First-principles data

When Ni$_{2}$Ge on InAlAs$_{2}$ (001) is calculated with r2SCAN, the interfacial energy σ is 0.81 J m-2. We ran PET-OMAD-S (machine-learned potential) on Ti$_{2}$ZrSiO$_{8}$ (Cmmm) and found that its volume is 10.2 Å³ per atom. When Sc$_{4}$SeS$_{3}$ (P6$_{3}$/mmc) is calculated with HSE06, the computed E$_{gap}$ is 0.00 eV. When Ni$_{2}$Zr$_{2}$As$_{3}$ (C2/m) is calculated with r2SCAN, the Re(ε) at 633 nm is 2.9 and the imaginary dielectric function ε$_{2}$(633 nm) is 17.